Computed values

r²SCAN predicts that Eu(OH)F [C2/m] has a magnetization of 1.47 T. r²SCAN gives trigonal Cu2Mn2Ca3Sb4 [P-3m1, #164] a G-modulus of 33.7 GPa, a modulus of elasticity of 83.5 GPa, a Poisson's ratio of 0.24, a density ρ of 5.17 g/cm³, a bulk modulus (K) of 51.4 GPa and a Ranganathan–Ostoja-Starzewski anisotropy index of 0.22. r²SCAN predicts that ScWRh6 [P4/mmm] has a volume-normalised absorption cross-section of a small spherical particle in water over 400–700 nm of 8.0 μm²/μm³ and a volume-normalised absorption cross-section of a small spherical particle in water over 700–1350 nm of 2.8 μm²/μm³. r2SCAN+rVV10 gives monoclinic ordered Cs0.25Rb0.5K0.25I [P2/m, #10] a volume per atom of 49.4 Å3/atom. r²SCAN predicts that orthorhombic V2NbC [Cmcm, #63] has a lowest ω_opt(Γ) (< 0 if imaginary) of 175.3 cm⁻¹. r²SCAN gives Hf3NiIr2GaAl2 [Amm2] a real part of the relative permittivity at 633 nm of 3.4 and an imaginary part of the dielectric function at 633 nm of 24. r2SCAN+U+rVV10 predicts that trigonal Ti3SeBr4Cl3 [P3, #143] has a Vzz(Cl) of -7.78 ×10²¹ V/m², a ηQ(Cl) of 0.64, an abs(CQ) for Cl of 15.4 MHz and a highest pure quadrupole resonance frequency of chlorine of 8.19 MHz. r2SCAN+rVV10 shifted to the HSE06 gap gives monoclinic TcNa2Br6 [P21/c, #14] a RI at 589 nm (along a) of 2.26, a nb(589 nm) of 2.30 and a n(589 nm, E ⊥ ab) of 2.30. r²SCAN gives orthorhombic RuNi3V4Zr4 [Amm2, #38] a T_MFA of 320 K. GGA-PBEsol gives orthorhombic W3CrSi8 [C222, #21] (remark: doubtful: the cell and its end members may not have kept one structure) a CrSi2–WSi2 mixing energy (Fddd endmembers as reference) of 13.88 meV per atom. r²SCAN predicts that CaTiN2 [Pna21] has an E(VB) − E(VB−1) of 0.35 eV. HSE gives a substitutional gallium impurity at the hafnium site neighboring a substitutional titanium impurity at the hafnium site in ordered Hf0.5Zr0.5O2 [Pc, #7] (long-range-ordered alloy) (remark: the host may rearrange around Ga_Hf–Ti_Hf(+2); the host may rearrange around Ga_Hf(+1)) a pair binding energy ((Ga(Hf)-Ti(Hf)) (q = +2) formed from Ga(Hf) (q = +1) + Ti(Hf) (q = +1), positive if bound) of 0.23 eV. r2SCAN+rVV10 gives triclinic C15H17BrO3S [P-1, #2] a mean Bader effective charge QB of C of 0.05 e, a mean Bader effective charge QB of H of 0.04 e, a mean Bader effective charge QB of O of -1.30 e, a mean Bader effective charge QB of S of 2.64 e and a mean Bader effective charge QB of Br of -0.09 e. r²SCAN predicts that monoclinic ordered RuAs0.5P1.5 [Pm, #6] has a number of 4d electrons per ruthenium atom in filled states of 7.3, an occupied Ru 4d band center relative to the valence band maximum of -2.72 eV, a number of 4s electrons per arsenic atom in filled states of 1.6, an occupied As 4s band center relative to the valence band maximum of -11.03 eV, a number of 4p electrons per arsenic atom in filled states of 3.3 and an occupied As 4p band center relative to the valence band maximum of -3.67 eV. r2SCAN+rVV10 with HSE06 band edges predicts that the SiB3 (110)/PtS (110) heterojunction has a VBM of SiB3 relative to PtS of -0.02 eV and a CBM of SiB3 relative to PtS of 0.60 eV. r²SCAN gives orthorhombic Zn2CdS3 [Cmc21, #36] an electronic contribution to the dielectric constant from r2SCAN of 5.42. r2SCAN with the coupling to phonons predicts that rhombohedral Sr2K3P [R-3m, #166] (spin-orbit: if heavy) has a γ (r2SCAN, with SOC correction if any) of 10.44 mJ/(mol K²). BEEF-vdW predicts that rhombohedral NiCoCl6 [R-3m, #166] has a spin polarisation in the vicinity of the Fermi level of 52.00 % and a highest spin magnetic moment among all atomic sites of 0.832 μ_B. r²SCAN predicts that monoclinic Zn2K2Si8O19 [C2, #5] has a Fröhlich coupling constant α for electrons of 2.77, a polaronic binding energy of a conduction electron of 176 meV, a polaron mass for electrons of 0.95 mₑ, a dimensionless Fröhlich hole–phonon coupling constant of 13.4 and an average energy of the polar longitudinal-optic modes of 61 meV. r2SCAN+rVV10 gives rhombohedral RhAg2LiBr6 [R3, #146] a minimum Rh–Br interatomic distance of 2.50 Å, a minimum Li–Br interatomic distance of 2.63 Å and a minimum Ag–Br interatomic distance of 2.78 Å. r²SCAN predicts that trigonal V5Tl3O14 [P31m, #157] has a minimum V–O interatomic distance of 1.60 Å and a minimum Tl–O interatomic distance of 2.86 Å. r2SCAN+rVV10 predicts that a substitutional lead impurity at the phosphorus site in monoclinic FePSe [P21/c, #14] (substituted fraction x = 1/12) (remark: doubtful: it includes the strain energy of another functional's geometry) has a substitution energy E_sub of 2.56 eV. r²SCAN gives hexagonal PdY8 [P-62m, #189] (-0.8% isotropic strain within the (0001) plane) a density of states within about 0.2 eV of the Fermi energy of 1.232 states/eV per atom, a strain energy of 0.706 meV per atom and a half-trace of the in-plane stress tensor (compression negative) of -0.643 GPa. r2SCAN+rVV10 gives CeHCl2 [P63/mmc] an enthalpy of formation of -2.08 eV atom⁻¹.